Calculated properties

1. MgCdTe2 [R3m]: PET-OMAD-S (machine-learned potential) unit cell volume (hexagonal axes) 405.3 Å³, number of formula units Z 3
2. Sc3Au2AlZn3 [Cm]: r2SCAN meta-GGA unit cell volume (18 atoms) 319.2 Å³, volume per atom 17.73 Å³
3. digallium pentatelluride [I4/m, No. 87]: PET-OMat-S+D3(BJ) (machine-learned potential) unit cell volume (Z = 2) 424.2 Å³
4. C₁₀H₁₈N₂O₇ [Pc, No. 7]: r²SCAN+rVV10 conventional cell volume 560.9 Å³, number of atoms in the cell 74
5. TiSi₃O₈ [P2/m, No. 10]: revPBE cell volume V 105.9 Å³, number of formula units Z 1, volume per atom 8.829 Å³
6. Ca₄Fe₉O₁₇ [P1, No. 1]: r²SCAN+U conventional cell volume (30 atoms) 355.8 Å³
7. Ti3C2 MXene [P63/mmc]: PET-OMat-S (machine-learned potential) volume of the unit cell (Z = 2) 123.6 Å³
8. ThP₂ [P4/nmm, No. 129]: r²SCAN+SOC unit cell volume 132.4 Å³, number of atoms in the cell 6
9. Cs₃K₂UO₆ [C2/m, No. 12]: r2SCAN meta-GGA unit cell volume 509.3 Å³, number of atoms in the cell 24
10. A15 Zr₃Sn: r2SCAN meta-GGA unit cell volume (8 atoms) 179.0 Å³, volume per atom 22.37 Å³
11. strontium gallate [P2₁/m, No. 11]: SevenNet-0 (machine-learned potential) unit cell volume 176.2 Å³, number of atoms in the cell 14
12. CuAl₂Se₃I [Cm, No. 8]: SevenNet-0 (machine-learned potential) unit cell volume 363.2 Å³, number of atoms in the cell 14